Computed values

| formula | space group | functional | result |
|---|---|---|---|
| Zr3Ta | Pmm2 | SOGGA | unit cell volume 83.43 Å³; number of formula units Z 1; volume per atom 20.86 Å³ |
| MoNbS3Se | P3m1 | GFN1-xTB (tight binding) | volume of the unit cell (Z = 1) 103.8 Å³ |
| disodium disulfide | C2/m | PET-OMAD-S (machine-learned potential) | unit cell volume (8 atoms) 166.8 Å³ |
| Ir2YSi2 | I4/mmm | PET-OMat-S (machine-learned potential) | cell volume V (10 atoms) 166.1 Å³ |
| Sn3AgNi3 | Cm | PET-OMat-S (machine-learned potential) | unit-cell volume 246.7 Å³; number of atoms in the cell 14 |
| Co21Sc2B6 | Fm-3m | r2SCAN | volume of the conventional unit cell (Z = 4) 1166 Å³ |
| In2Ga3P3TeSe2 | Pmm2 | MACE-MPA-0 (machine-learned potential) | unit cell volume 284.9 Å³; number of formula units Z 1 |
| RbInSe2O6 | Pnma | r2SCAN | conventional cell volume (40 atoms) 685.2 Å³; volume per atom 17.13 Å³ |
| zinc-blende ZnSe | F-43m | TPSS | cell volume (8 atoms) 183.7 Å³ |
| Ni2SiSe4 | Fd-3m | r2SCAN | conventional cell volume (56 atoms) 1053 Å³ |
| PdTi2N | P63/mmc | r2SCAN | volume of the unit cell 101.4 Å³; number of atoms in the cell 8 |
| MnCrB2 | Amm2 | r2SCAN | volume of the conventional unit cell (Z = 2) 66.96 Å³; volume per atom 8.370 Å³ |
| NpNiGa | P-62m | r2SCAN | unit cell volume (Z = 3) 159.4 Å³ |
| CaKP | P63/mmc | r2SCAN | unit cell volume 151.3 Å³; number of atoms in the cell 6; volume per atom 25.21 Å³ |
| ZnPt2Mg | P4/mmm | r2SCAN | unit cell volume 59.20 Å³; number of formula units Z 1; volume per atom 14.80 Å³ |
| WMoCl6 | P-31m | r²SCAN+U+rVV10 | cell volume V (8 atoms) 202.9 Å³; volume per atom 25.36 Å³ |